DFT results

SrCa3S4 (Cmmm, #65) by PBEsol on HSE06 bands + SOC → electron mobility at 300 K (mean over directions) 62.03 cm²/(V s)
InGaAlAs3 (P3m1, #156), -1.5% uniaxial strain along [0001] by PBEsol on HSE06 bands + SOC → electron mobility at 300 K (mean over directions) 4426 cm²/(V s), electron mobility at 300 K (along the stress) 3293 cm²/(V s), electron mobility at 300 K (across the stress, on average) 4992 cm²/(V s), hole mobility at 300 K (mean over directions) 293.8 cm²/(V s), hole mobility at 300 K (along the stress) 102.1 cm²/(V s), hole mobility at 300 K (across the stress, on average) 389.6 cm²/(V s)
GaBP2 (P3m1, #156), +1.6% biaxial strain in the (10-10) plane by PBEsol on HSE06 bands + SOC → electron mobility at 300 K (mean over directions) 719.1 cm²/(V s), electron mobility at 300 K (in the strained plane, on average) 899.5 cm²/(V s), hole mobility at 300 K (mean over directions) 734.4 cm²/(V s), hole mobility at 300 K (in the strained plane, on average) 413.0 cm²/(V s), hole mobility at 300 K (normal to the strained plane) 1377 cm²/(V s)